DFT results

Task: estimate the r2SCAN+rVV10 result for amorphous La0.61Si0.2Hf0.14Ta0.05O1.72 (remark: a learned potential made the glass).
Answer: glass-limit thermal conductivity at 300 K from Cahill's formula 0.78 W/m·K, Cahill-Pohl minimum thermal conductivity at high temperature 0.85 W/m·K, longitudinal sound velocity 4.58 km s⁻¹ and transverse speed of sound 2.33 km s⁻¹

Task: estimate the r2SCAN+rVV10 result for amorphous As17S9Sb50Se24 (remark: a learned potential made the glass; its conductivities tend to be high).
Answer: glass-limit thermal conductivity at 300 K from Cahill's formula 0.29 W/m·K, Cahill-Pohl minimum thermal conductivity at high temperature 0.30 W/m·K, longitudinal sound velocity 2.46 km s⁻¹ and transverse speed of sound 1.34 km s⁻¹

Task: estimate the r2SCAN+rVV10 result for amorphous As13Ge40S31Te16 (remark: a learned potential made the glass; its conductivities tend to be high).
Answer: glass-limit thermal conductivity at 300 K from Cahill's formula 0.38 W/m·K, Cahill-Pohl minimum thermal conductivity at high temperature 0.39 W/m·K, longitudinal sound velocity 2.95 km s⁻¹ and transverse speed of sound 1.66 km s⁻¹

Q: What does r2SCAN+rVV10 give for amorphous Ge50Se42Si8 (remark: a learned potential made the glass; its conductivities tend to be high)?
A: The glass-limit thermal conductivity at 300 K from Cahill's formula is 0.42 W/m·K, the Cahill-Pohl minimum thermal conductivity at high temperature is 0.44 W/m·K, the longitudinal sound velocity is 3.22 km s⁻¹ and the transverse speed of sound is 1.81 km s⁻¹.

Task: estimate the r2SCAN+rVV10 result for amorphous C58H32Si10 at 2.470 g/cm³ (remark: a learned potential made the glass; the glass is under strong stress).
Answer: glass-limit thermal conductivity at 300 K from Cahill's formula 1.9 W/m·K, Cahill-Pohl minimum thermal conductivity at high temperature 3.7 W/m·K, longitudinal sound velocity 11.1 km s⁻¹ and transverse speed of sound 6.24 km s⁻¹

Q: What does r2SCAN+rVV10 give for amorphous Zr0.84Ti0.16O2 (remark: a learned potential made the glass)?
A: The glass-limit thermal conductivity at 300 K from Cahill's formula is 1.1 W/m·K, the Cahill-Pohl minimum thermal conductivity at high temperature is 1.3 W/m·K, the longitudinal sound velocity is 6.08 km s⁻¹ and the transverse speed of sound is 3.07 km s⁻¹.

Task: estimate the r2SCAN+rVV10 result for amorphous Ge16Se84 (remark: a learned potential made the glass; its conductivities tend to be high).
Answer: glass-limit thermal conductivity at 300 K from Cahill's formula 0.23 W/m·K, Cahill-Pohl minimum thermal conductivity at high temperature 0.23 W/m·K, longitudinal sound velocity 1.99 km s⁻¹ and transverse speed of sound 1.06 km s⁻¹

Q: What does r2SCAN+rVV10 give for amorphous Zn0.78Ga0.12W0.1O1.26 (remark: a learned potential made the glass)?
A: The glass-limit thermal conductivity at 300 K from Cahill's formula is 0.89 W/m·K, the Cahill-Pohl minimum thermal conductivity at high temperature is 0.98 W/m·K, the longitudinal sound velocity is 4.73 km s⁻¹ and the transverse speed of sound is 2.32 km s⁻¹.

Q: What does r2SCAN+rVV10 give for amorphous H0.4Si0.3N0.2O0.1 (mass density 2.102 g cm⁻³) (remark: a learned potential made the glass)?
A: The glass-limit thermal conductivity at 300 K from Cahill's formula is 1.2 W/m·K, the Cahill-Pohl minimum thermal conductivity at high temperature is 1.5 W/m·K, the longitudinal sound velocity is 6.23 km s⁻¹ and the transverse speed of sound is 3.34 km s⁻¹.

Task: estimate the r2SCAN+rVV10 result for amorphous Zn0.65Ge0.25Ga0.1O1.3 (remark: a learned potential made the glass).
Answer: glass-limit thermal conductivity at 300 K from Cahill's formula 0.92 W/m·K, Cahill-Pohl minimum thermal conductivity at high temperature 1.0 W/m·K, longitudinal sound velocity 4.95 km s⁻¹ and transverse speed of sound 2.45 km s⁻¹

Q: What does r2SCAN+rVV10 give for amorphous Hf0.57La0.43O1.785 (remark: a learned potential made the glass)?
A: The glass-limit thermal conductivity at 300 K from Cahill's formula is 0.78 W/m·K, the Cahill-Pohl minimum thermal conductivity at high temperature is 0.85 W/m·K, the longitudinal sound velocity is 4.42 km s⁻¹ and the transverse speed of sound is 2.24 km s⁻¹.

Q: What does r2SCAN+rVV10 give for amorphous Zr0.42Hf0.25Ti0.25Ta0.08O2.04 (remark: a learned potential made the glass)?
A: The glass-limit thermal conductivity at 300 K from Cahill's formula is 1.0 W/m·K, the Cahill-Pohl minimum thermal conductivity at high temperature is 1.1 W/m·K, the longitudinal sound velocity is 5.40 km s⁻¹ and the transverse speed of sound is 2.84 km s⁻¹.

Task: estimate the r2SCAN+rVV10 result for amorphous AlSiOxNy (Al:Si = 65:35, O:N = 63:37) (remark: a learned potential made the glass).
Answer: glass-limit thermal conductivity at 300 K from Cahill's formula 1.5 W/m·K, Cahill-Pohl minimum thermal conductivity at high temperature 2.0 W/m·K, longitudinal sound velocity 8.40 km s⁻¹ and transverse speed of sound 4.73 km s⁻¹

Task: estimate the r2SCAN+rVV10 result for amorphous Sn0.71Al0.29O1.855 (remark: a learned potential made the glass).
Answer: glass-limit thermal conductivity at 300 K from Cahill's formula 1.1 W/m·K, Cahill-Pohl minimum thermal conductivity at high temperature 1.2 W/m·K, longitudinal sound velocity 5.68 km s⁻¹ and transverse speed of sound 3.03 km s⁻¹

Q: What does r2SCAN+rVV10 give for amorphous Ge10Se57S33 (remark: a learned potential made the glass; its conductivities tend to be high)?
A: The glass-limit thermal conductivity at 300 K from Cahill's formula is 0.26 W/m·K, the Cahill-Pohl minimum thermal conductivity at high temperature is 0.26 W/m·K, the longitudinal sound velocity is 2.16 km s⁻¹ and the transverse speed of sound is 1.16 km s⁻¹.

Q: What does r2SCAN+rVV10 give for amorphous In0.75Si0.19Sn0.06O1.625 (remark: a learned potential made the glass)?
A: The glass-limit thermal conductivity at 300 K from Cahill's formula is 0.92 W/m·K, the Cahill-Pohl minimum thermal conductivity at high temperature is 1.0 W/m·K, the longitudinal sound velocity is 4.99 km s⁻¹ and the transverse speed of sound is 2.55 km s⁻¹.

Q: What does r2SCAN+rVV10 give for amorphous (P2O5)0.4(Al2O3)0.2(Na2O)0.35(K2O)0.05 (remark: a learned potential made the glass)?
A: The glass-limit thermal conductivity at 300 K from Cahill's formula is 0.93 W/m·K, the Cahill-Pohl minimum thermal conductivity at high temperature is 1.0 W/m·K, the longitudinal sound velocity is 4.97 km s⁻¹ and the transverse speed of sound is 2.72 km s⁻¹.

Q: What does r2SCAN+rVV10 give for amorphous Sn76Si24 oxide (remark: a learned potential made the glass)?
A: The glass-limit thermal conductivity at 300 K from Cahill's formula is 0.93 W/m·K, the Cahill-Pohl minimum thermal conductivity at high temperature is 1.0 W/m·K, the longitudinal sound velocity is 4.98 km s⁻¹ and the transverse speed of sound is 2.69 km s⁻¹.

Q: What does r2SCAN+rVV10 give for amorphous ScHfZrOxNy (Sc:Hf:Zr = 37:35:28, O:N = 88:12) (remark: a learned potential made the glass)?
A: The glass-limit thermal conductivity at 300 K from Cahill's formula is 1.1 W/m·K, the Cahill-Pohl minimum thermal conductivity at high temperature is 1.2 W/m·K, the longitudinal sound velocity is 5.78 km s⁻¹ and the transverse speed of sound is 3.00 km s⁻¹.

Task: estimate the r2SCAN+rVV10 result for amorphous Si0.61K0.3Na0.09O1.415 (remark: a learned potential made the glass).
Answer: glass-limit thermal conductivity at 300 K from Cahill's formula 0.78 W/m·K, Cahill-Pohl minimum thermal conductivity at high temperature 0.85 W/m·K, longitudinal sound velocity 4.46 km s⁻¹ and transverse speed of sound 2.62 km s⁻¹

Task: estimate the r2SCAN+rVV10 result for amorphous Si0.58La0.3Ca0.12O1.73 (remark: a learned potential made the glass).
Answer: glass-limit thermal conductivity at 300 K from Cahill's formula 0.90 W/m·K, Cahill-Pohl minimum thermal conductivity at high temperature 1.0 W/m·K, longitudinal sound velocity 5.04 km s⁻¹ and transverse speed of sound 2.70 km s⁻¹

Task: estimate the r2SCAN+rVV10 result for amorphous Y0.79Al0.16La0.05O1.5 (remark: a learned potential made the glass).
Answer: glass-limit thermal conductivity at 300 K from Cahill's formula 0.96 W/m·K, Cahill-Pohl minimum thermal conductivity at high temperature 1.1 W/m·K, longitudinal sound velocity 5.63 km s⁻¹ and transverse speed of sound 2.91 km s⁻¹

Task: estimate the r2SCAN+rVV10 result for amorphous Ga8S12Te80 (remark: a learned potential made the glass; the alloy has partly unmixed; its conductivities tend to be high).
Answer: glass-limit thermal conductivity at 300 K from Cahill's formula 0.24 W/m·K, Cahill-Pohl minimum thermal conductivity at high temperature 0.25 W/m·K, longitudinal sound velocity 2.26 km s⁻¹ and transverse speed of sound 1.20 km s⁻¹

Task: estimate the r2SCAN+rVV10 result for amorphous Sn0.57Si0.29W0.14O2.14 (remark: a learned potential made the glass).
Answer: glass-limit thermal conductivity at 300 K from Cahill's formula 0.83 W/m·K, Cahill-Pohl minimum thermal conductivity at high temperature 0.90 W/m·K, longitudinal sound velocity 4.42 km s⁻¹ and transverse speed of sound 2.51 km s⁻¹